## hexagonal HfTaNi6 (P-6m2)
r2SCAN meta-GGA results
cell volume (8 atoms): 98.09 Å³

## tetragonal Fr4PtS (P4/mmm)
r2SCAN meta-GGA results
cell volume: 286.2 Å³
number of atoms in the cell: 6
volume per atom: 47.70 Å³

## bcc niobium
r2SCAN meta-GGA results
cell volume (2 atoms): 35.96 Å³
volume per atom: 17.98 Å³

## tetragonal Pb2CaSbBr2Cl (P4/mmm)
optB88-vdW results
cell volume (7 atoms): 237.8 Å³

## trigonal ZrSSe (P3m1)
PBE+D3(BJ) results
cell volume (3 atoms): 69.25 Å³
volume per atom: 23.08 Å³

## orthorhombic LiNiSnO4 (Imma)
r2SCAN meta-GGA results
cell volume (28 atoms): 306.3 Å³
volume per atom: 10.94 Å³

## wurtzite copper hydride
r2SCAN meta-GGA results
cell volume (4 atoms): 31.40 Å³

## orthorhombic LuGa2 (Imma)
DFT (PBEsol) results
cell volume: 222.6 Å³
number of atoms in the cell: 12
volume per atom: 18.55 Å³